First-principles data

Task: estimate the r2SCAN+U and HSE06 result for BaSr2Mn2Si4O14 (C2).
Answer: single-crystal elastic constant C46 4.6 GPa

Q: What does r2SCAN with HSE06 band edges give for the point defect P_i in c-Si?
A: The E_rel (h⁺ capture at q = 0) is 0.59 eV, the average phonon energy ⟨ħω⟩ for hole trapping at a defect of charge 0 is 16 meV, the lower bound on the Huang–Rhys factor S for hole capture in charge state 0 is 36.3 and the classical energy barrier for hole capture by multiphonon emission at charge 0 is 0.00 eV.